With r²SCAN, we obtain for BaYPt2P2 (space group P-3m1) a Ba 5d PDOS at EF (states/eV/Ba atom) of 0.093, an Y 4d PDOS at EF (states/eV/Y atom) of 0.18, a Pt 5d PDOS at EF (states/eV/Pt atom) of 0.17 and a P 3p PDOS at EF (states/eV/P atom) of 0.19. With r²SCAN, we obtain for Ca2Pt3AlGe4 (space group P-4m2) a free-carrier plasma frequency of 5.01 eV, a root mean square (RMS) electron velocity on the Fermi surface of 6.80 ×10⁵ m/s, a ρ0 × λ of 14.1 ×10⁻¹⁶ Ω m², a ħω_p,min of 3.85 eV, a max. plasma freq. of 5.51 eV and a resistivity–mean free path product along the best axis of 12.0 ×10⁻¹⁶ Ω m². Calculations on hexagonal FeCo4Pt (space group P6/mmm) with r²SCAN yield an absolute value of the spin moment μS at the Fe site (SOC included) of 3.06 μB, an absolute value of the spin moment μS at the Co site (SOC included) of 2.01 μB, an absolute value of the spin moment μS at the Pt site (SOC included) of 0.33 μB and a net μ_spin (SOC) of 10.77 μB per formula unit. Calculations on orthorhombic BaNiSi2 (space group Pmmn) with r²SCAN yield an interband ε2 at 3 eV of 11 and an interband ε2 at 5 eV of 7.9. Calculations on monoclinic K5AgO (space group C2/c) with r²SCAN yield a volume per atom of 43.1 A^3/atom. With r²SCAN+U+rVV10, we obtain for triclinic CuRe2O8 (space group P-1) an E_hull of 0.0 meV/atom, a mass density of 5.61 g cm⁻³ and a spin-orbit-corrected formation energy per atom of -1.569 eV/atom. With r²SCAN+U+rVV10, we obtain for rhombohedral Na2PbMnCl6 (space group R3) an electron effective mass in the ab plane of 2.5 m_0 and an effective electron mass in the c direction of 4.4 m_0. With r²SCAN, we obtain for the tetragonal Sr2Ti2As2OF2 (101) surface (space group I4/mmm) (TiO-terminated, with Sr beneath, from the bulk band edges) a CBM depth below vacuum of 2.05 eV. Calculations on monoclinic Ag2Cr2SiS6 (space group C2/m) with HSE yield a calculated smallest direct gap of 2.58 eV. With HISS, we obtain for tetragonal MgS (space group P42/mnm) a calculated direct band gap of 5.027 eV. With HSE, we obtain for a Tb_Ba center in orthorhombic Ba5Si2N6 (space group P212121) (4a (0.17, 0.74, 0.23)) (remark: further charges may be stable; 4f levels left out) a (1+/0) defect level above the top of the valence band of 2.10 eV and a (1+/0) defect level below the bottom of the conduction band of 0.37 eV. With r²SCAN+rVV10, we obtain for triclinic ScPSe2S2 (space group P-1) (T/K = 300) a cutoff frequency for 50% of the phonon heat transport in 100 nm grains of 41 1/cm and a cutoff frequency for 90% of the phonon heat transport in 100 nm grains of 141 1/cm. With r²SCAN+U, we obtain for tetragonal BaAcMnO4 (space group I4mm) a net magnetization of 0.45 T and a spin polarization at the Fermi level of 100 %. Calculations on orthorhombic Y5Cr2C7 (space group Cmmm) with r²SCAN yield a nearest-neighbour C–C distance of 1.35 Å, a NN Cr–C separation of 2.04 Å and a NN Y–C separation of 2.31 Å. Calculations on a S_Sb center in orthorhombic RhSbS3 (space group Pnma) (at the allowed chemical potentials that minimize its formation energy) with r²SCAN with HSE06 band edges yield a formation energy in the +1 charge state with the Fermi level at the valence band maximum of 1.44 eV, a formation energy in the 0 charge state with the Fermi level at the valence band maximum of 1.92 eV and a formation energy in the -1 charge state with the Fermi level at the valence band maximum of 1.95 eV. Experiment gives Ba2HgS3 (Pnma) a density of 5.59 g/cm³ (measured density). With r²SCAN+rVV10, we obtain for orthorhombic Ba2HgS3 (space group Pnma) an E_hull of 0.0 meV/atom, a cohesive energy of the solid of 4.16 eV/atom, a mass density of 5.67 g cm⁻³ and a spin-orbit-corrected formation energy per atom of -1.765 eV/atom.